Calculated properties

Formula; Symmetry; System; Method; Result; experimental value
VPd3Se4; P-43m; -; PET-OMat-S (machine-learned potential); lowest optical phonon at the zone centre (negative if imaginary) 56.00 cm⁻¹; -
palmierite-type Ba3P2O8; -; applied [1-100]–[11-20] shear of +4.5%; PBEsol; "lowest optical phonon at the zone centre (negative if imaginary) 55.37 cm⁻¹; mean electronic relative permittivity 3.382; long-wavelength refractive index (mean over directions) 1.839"; unstrained Ba3P2O8 (R-3m): refractive index 1.514 (at 589 nm, least principal value)
RbMg3ZnPAs2; Pmm2, No. 25; -; PBEsol; lowest optical phonon at the zone centre (negative if imaginary) 21.92 cm⁻¹; -
InGa2AlSb4; P3m1, No. 156; -; PET-MAD-S 1.6 (machine-learned potential); lowest optical phonon at the zone centre (negative if imaginary) 33.17 cm⁻¹; -